First-principles data

We ran DFT (LDA) on face-centered cubic Ag and found that its unit-cell volume (4 atoms) is 64.09 Å³.
When the scandium copper indium oxide ScCu₂InO₄ in P2/m, No. 10 is calculated with DFT-PBE, the unit-cell volume is 109.9 Å³ and the number of formula units Z is 1.
We ran DFT-PBEsol on the cadmium zinc selenide Cd₃Zn₂Se₅ in R3m, No. 160 and found that its unit-cell volume (hexagonal axes, 30 atoms) is 775.1 Å³ and its volume per atom is 25.84 Å³.
When NaSH in Pbcm, No. 57 is calculated with SevenNet-l3i5 (machine-learned potential), the unit-cell volume (12 atoms) is 206.5 Å³ and the volume per atom is 17.20 Å³.
We ran DFT-r2SCAN on LiMgPdAu in F-43m and found that its unit-cell volume is 256.2 Å³ and its number of atoms in the cell is 16.
When K6NbAsSe8 in R3 is calculated with DFT-PBEsol, the unit-cell volume (hexagonal axes, Z = 3) is 1485 Å³ and the volume per atom is 30.94 Å³.
We ran r2SCAN+rVV10 on Bi₂In₂Te₃S₃ in Pm, No. 6 and found that its unit-cell volume is 289.0 Å³ and its number of formula units Z is 1.
When the strontium lutetium gold sulfide SrLuAuS₃ in Cmcm, No. 63 is calculated with DFT-r2SCAN, the unit-cell volume (Z = 4) is 535.0 Å³.
We ran DFT-r2SCAN on the barium strontium lead oxide Ba₂SrPb₂O₇ in Cmc2₁, No. 36 and found that its unit-cell volume (Z = 4) is 794.9 Å³.
We ran DFT-PBEsol on La₃GeI₅ in P1̄, No. 2 and found that its unit-cell volume is 703.1 Å³ and its number of formula units Z is 2.
We ran PET-OMat-S (machine-learned potential) on intermetallic WNb in Cmmm, No. 65 and found that its unit-cell volume (Z = 2) is 68.34 Å³ and its volume per atom is 17.08 Å³.
When Ca2Mg3Ir in P63/mmc is calculated with DFT-r2SCAN, the unit-cell volume is 279.0 Å³ and the number of atoms in the cell is 12.
When YLuSbTe in C2/m, No. 12 is calculated with r2SCAN+D3(BJ)-ATM, the unit-cell volume is 453.4 Å³ and the number of formula units Z is 4.
We ran DFT-r2SCAN on intermetallic Ba₂Ag₃In₆ in P6̄2m, No. 189 and found that its unit-cell volume (11 atoms) is 306.0 Å³ and its volume per atom is 27.82 Å³.
We ran DFT-r2SCAN on Y₂TaO₄(PO₄) in I4̄m2, No. 119 and found that its unit-cell volume (Z = 2) is 320.9 Å³.
When Cu2ZnSiTe2S2 in C2 is calculated with DFT-r2SCAN, the unit-cell volume (Z = 2) is 350.1 Å³ and the volume per atom is 21.88 Å³.